DFT results

r2SCAN gives Ag2BaGeS4 [I-42m] a conventional cell volume (Z = 2) of 379.2 Å³.